DFT results

tetragonal NaPb3 (space group P4/mmm, no. 123); LDA (remark: doubtful); volume of the unit cell (4 atoms): 107.0 Å³; volume per atom: 26.75 Å³
Sn4SiGe3 (space group P3m1); GFN1-xTB (tight binding); cell volume V (8 atoms): 224.7 Å³